Simulation summary

Calculations on Ba2PdAl4Si3 (space group P-4m2) with DFT (r2SCAN) yield a volume-normalised absorption cross-section of a small spherical particle in water over 400–700 nm of 14 μm²/μm³ and a volume-normalised absorption cross-section of a small spherical particle in water over 700–1350 nm of 5.5 μm²/μm³.
Calculations on Ca<sub>2</sub>Pt<sub>6</sub>GaB (space group R-3m, no. 166) with DFT (r2SCAN) yield a volume-normalised absorption cross-section of a small spherical particle in water over 400–700 nm of 16 μm²/μm³ and a volume-normalised absorption cross-section of a small spherical particle in water over 700–1350 nm of 5.4 μm²/μm³.